DFT results

PBEsol gives Fe₇V₆ (space group #166) (remark: doubtful) an E_f of -0.2 eV per atom.
HSE06 gives HgSnBiAs (space group #24) an E_f of 0.0 eV per atom.
r2SCAN+rVV10 predicts that BaMgZnBi₂ (space group #156) has an E_f of -0.6 eV per atom.
r2SCAN gives Mg₆IrPt₂ (space group #164) an E_f of -0.5 eV per atom.